MnPd2As (Fm-3m), (100) surface, ending in half a plane of MnAs over 2 Pd by r2SCAN => scalar surface stress ½ Tr f (positive if tensile) 1.2 N/m
NbTi<sub>2</sub>C<sub>2</sub> (C2/c, monoclinic), (131) surface plane, NbTi2C2-terminated, with NbTi2C2 beneath by r2SCAN => scalar surface stress ½ Tr f (positive if tensile) 3.4 N/m